Simulation summary

formula & space group & case & method & result & experiment \\
\hline
CsK$_3$RbF$_5$ & Cm & - & PET-MAD-S 1.6+D3(BJ) (machine-learned potential) & shear modulus (Hill average) 15.01 GPa; Young's modulus (Hill average) 39.11 GPa; highest zone-centre vibration of the computed cell 263.4 cm⁻¹; energy of mixing from CsRb4F5 and CsK4F5 in the C2/m structure 1.898 meV/atom; Poisson's ratio (Hill average) 0.303; longitudinal speed of sound in a polycrystal 3.920 km/s & - \\
Ni$_4$Ag & R$\bar{3}$m & - & EAM (force field) & shear modulus (Hill average) 45.61 GPa; Young's modulus (Hill average) 121.9 GPa; elastic constant C11 203.4 GPa; elastic constant C12 92.33 GPa; elastic constant C13 74.97 GPa; elastic constant C33 229.5 GPa & - \\
CoAg$_7$ & Fm$\bar{3}$m & constrained to the CoPd$_7$ lattice & PET-OMat-S (machine-learned potential) & shear modulus (Hill average) 47.23 GPa; Young's modulus (Hill average) 130.6 GPa; elastic constant C11 215.8 GPa; elastic constant C12 170.5 GPa; elastic constant C44 76.90 GPa; Poisson's ratio (Hill average) 0.383 & - \\
Y$_2$ZnAl & Amm2 & - & PET-OMAD-S (machine-learned potential) & shear modulus (Hill average) 30.90 GPa; Young's modulus (Hill average) 78.30 GPa; energy relative to the Fm-3m structure 40.76 meV/atom; Poisson's ratio (Hill average) 0.267; longitudinal speed of sound in a polycrystal 4.492 km/s; transverse speed of sound in a polycrystal 2.532 km/s & - \\
Ni$_4$In$_3$Sn$_3$ & P2/m & 1/1 superlattice & PET-OMat-S (machine-learned potential) & shear modulus (Hill average) 31.42 GPa; Young's modulus (Hill average) 84.51 GPa; Poisson's ratio (Hill average) 0.345; longitudinal speed of sound in a polycrystal 3.973 km/s; transverse speed of sound in a polycrystal 1.932 km/s; elastic Debye temperature 244.6 K & - \\
Hf$_2$NbCo$_9$ & R$\bar{3}$m & - & PET-OMat-S (machine-learned potential) & shear modulus (Hill average) 79.91 GPa; Young's modulus (Hill average) 207.7 GPa; elastic constant C11 283.8 GPa; elastic constant C12 118.9 GPa; elastic constant C13 115.2 GPa; elastic constant C33 290.5 GPa & - \\
KNa$_2$H$_3$ & Immm & - & DFT (PBEsol) & shear modulus (Hill average) 12.41 GPa; Young's modulus (Hill average) 30.30 GPa; Poisson's ratio (Hill average) 0.221; longitudinal speed of sound in a polycrystal 4.911 km/s; transverse speed of sound in a polycrystal 2.938 km/s & - \\
V4AgCuC2 & P-6m2 & - & PET-MAD-S 1.6 (machine-learned potential) & shear modulus (Hill average) 71.70 GPa; Young's modulus (Hill average) 187.0 GPa; elastic constant C11 290.3 GPa; elastic constant C12 95.66 GPa; elastic constant C13 103.9 GPa; elastic constant C33 245.6 GPa & - \\
AgGaS2 & P-4m2 & on the lattice of AgGaSe2 & DFT (PBEsol) & shear modulus (Hill average) 22.22 GPa; Young's modulus (Hill average) 54.49 GPa; elastic constant C11 69.62 GPa; elastic constant C12 6.54 GPa; elastic constant C13 22.86 GPa; elastic constant C33 54.81 GPa & unstrained AgGaS2 (I-42d): shear modulus = 19 GPa, Young's modulus = 52 GPa \\
AcRuCoO$_6$ & P$\bar{3}$1m & - & PET-OMat-S (machine-learned potential) & shear modulus (Hill average) 35.89 GPa; Young's modulus (Hill average) 96.71 GPa; highest zone-centre vibration of the computed cell 636.0 cm⁻¹; energy relative to the P312 order 69.58 meV/atom; Poisson's ratio (Hill average) 0.347; longitudinal speed of sound in a polycrystal 4.824 km/s & - \\
Rb2O & Fm-3m & on the lattice of K2O & DFT (PBEsol) & shear modulus (Hill average) 17.48 GPa; Young's modulus (Hill average) 47.58 GPa; elastic constant C11 106.8 GPa; elastic constant C12 32.12 GPa; elastic constant C44 9.93 GPa & - \\
Np2S5 & P42/nmc & - & PET-OMat-S (machine-learned potential) & shear modulus (Hill average) 32.23 GPa; Young's modulus (Hill average) 85.03 GPa; elastic constant C11 147.9 GPa; elastic constant C12 61.87 GPa; elastic constant C13 46.47 GPa; elastic constant C33 110.9 GPa & - \\
Zn4TaNbN6 & C2 & - & DFT (PBEsol) & shear modulus (Hill average) 56.17 GPa; Young's modulus (Hill average) 151.5 GPa; Poisson's ratio (Hill average) 0.349; longitudinal speed of sound in a polycrystal 5.875 km/s; transverse speed of sound in a polycrystal 2.832 km/s & - \\
Ta$_8$VMo$_3$ & I4mm & - & MACE-MPA-0 (machine-learned potential) & shear modulus (Hill average) 56.84 GPa; Young's modulus (Hill average) 157.6 GPa; highest zone-centre vibration of the computed cell 211.7 cm⁻¹; energy of mixing from Ta2Mo and Ta2V in the P4/mmm structure -0.584 meV/atom; Poisson's ratio (Hill average) 0.387; longitudinal speed of sound in a polycrystal 4.631 km/s & - \\